r²SCAN gives a (010)-oriented surface of orthorhombic europium palladium hydride Eu2PdH4 (No. 62) (terminated by H over Eu2PdH2) an outward relaxation of surface H atoms relative to the slab center of -0.02 Å.
GAM gives Mg2In2BrCl5 (I4/mmm) (remark: doubtful: the cell and its end members may not have kept one structure) a ΔH_mix relative to MgInCl3 (Pm-3m) and MgInBr3 (Pm-3m) of 1.640 meV/atom.
r2SCAN shifted to the HSE06 gap predicts that tetragonal NaRa4CuO4(CO3)2 (No. 121) has a refractive index extrapolated to infinite wavelength of 1.87, an electronic part of the relative permittivity (εel) of 3.49, an index of refraction n for 589 nm light of 1.92, a long-wavelength Δn of 0.079, a birefringence Δn at 589 nm of 0.118 and an Abbe value of 20.
r²SCAN predicts that orthorhombic intermetallic Gd2HgPb3 (No. 65) has a magnetic moment of 0.0 μB/atom.
r²SCAN predicts that FeRh2Pt (Pmm2) has a real relative permittivity (n² − k²) at 633 nm of -18 and an ε″(633 nm) of 39.
r2SCAN+rVV10 predicts that the 121Sb Mössbauer spectrum of C18H20B2F6MnN12Sb (P-1) has an isomer shift (IS) at the Sb site relative to InSb of 9.91 mm/s, a Mössbauer quadrupole coupling of antimony of -0.19 mm/s, a Vzz at the Sb nucleus of 0.44 ×10²¹ V/m² and a Sb-site field-gradient asymmetry parameter of 0.93.
r²SCAN gives Mg6PtAg3 (P21/m) an average volume per atom of 18 A^3/atom.
r2SCAN+rVV10 gives Cu2GaAlTe4 (I-4) (at 600 K) a lattice contribution to the thermal conductivity parallel to a of 5.3 W/mK, a κ_lat (b axis) of 5.3 W/mK and a κ_lat (c axis) of 5.2 W/mK.